Computed values

HgIn4P4Te (R3m, rhombohedral) was studied in GGA-PBEsol, where its enthalpy of formation equals -0.17 eV/atom.
Within r²SCAN, ZnScRhO4 (Imma) is found to have a Fröhlich polaron binding energy E_p (hole) of 143 meV and an electron polaron binding energy (Fröhlich model) of 78 meV.
Within HSE06+SOC, p-type conduction in Cs2PtH4 (P42/mnm, tetragonal) (remark: The holes are so heavy that they may hop rather than move in bands, which the calculation assumes) is found to have a Seebeck coefficient S at T = 600 K and doping concentration 1e+18 cm⁻³ of 812 μV/K, a Seebeck coefficient S at T = 600 K and doping concentration 1e+19 cm⁻³ of 613 μV/K, a Seebeck coefficient S at T = 600 K and doping concentration 1e+20 cm⁻³ of 415 μV/K and a Seebeck coefficient S at T = 600 K and doping concentration 1e+21 cm⁻³ of 212 μV/K.
Ag3MnCl2F6 (C2/m, monoclinic) was studied in HSE, where its max. abs. magnetic moment per Mn atom (within atomic spheres) equals 2.54 μ_B, its max. abs. magnetic moment per Ag atom (within atomic spheres) equals 0.39 μ_B and its max. abs. magnetic moment per Cl atom (within atomic spheres) equals 0.12 μ_B.
Within r2SCAN+SOC, p-type conduction in Cu3PSe4 (copper selenophosphate) (I-42m, tetragonal) (remark: The undoped crystal's own electrons and holes change the coefficient by 10 μV/K or more up to 10¹⁸ per cm³ at 300 K, up to 10¹⁹ at 600 K and up to 10²⁰ at 900 K, and the second set's often at heavier doping and lower temperature too. Those values, of which some even have their sign reversed, hang on the gap, and on giving electrons and holes the same relaxation time. r2SCAN usually makes a gap too narrow. HSE06 gives these bands a gap of 0.89 eV) is found to have a Seebeck coefficient S at T = 900 K and doping concentration 1e+18 cm⁻³ of 2 μV/K, a Seebeck coefficient S at T = 900 K and doping concentration 1e+19 cm⁻³ of 41 μV/K, a Seebeck coefficient S at T = 900 K and doping concentration 1e+20 cm⁻³ of 251 μV/K and a Seebeck coefficient S at T = 900 K and doping concentration 1e+21 cm⁻³ of 168 μV/K.
Within r2SCAN+rVV10, amorphous Ta91Hf9 oxide (remark: a learned potential made the glass) is found to have a 300 K min. thermal conductivity (Cahill-Pohl) of 0.77 W m-1 K-1, a Cahill–Pohl κ_min(T → ∞) of 0.83 W m-1 K-1, a longitudinal speed of sound of 4.08 km/s and a shear sound velocity of 2.27 km/s.
Mg6Ni16As7 (Fm-3m, cubic) was studied in r²SCAN, where its partial DOS of Ni 3d states at E_F per eV and Ni atom equals 0.48, its partial DOS of As 4s states at E_F per eV and As atom equals 0.054 and its partial DOS of As 4p states at E_F per eV and As atom equals 0.29.
Within r2SCAN shifted to the HSE06 gap, Ag2UO2(PO4)2 (C2/m, monoclinic) is found to have a calculated energy difference ΔE (absorption onset minus band gap) of 0.11 eV, a photon energy at which the direct absorption coefficient reaches 10 μm⁻¹ of 2.30 eV, an absorption coefficient at 589 nm from direct transitions of 0.00 per μm and an ideal solar conversion efficiency of a 0.5 micron thick PV cell without phonon-assisted absorption of 15.4 %.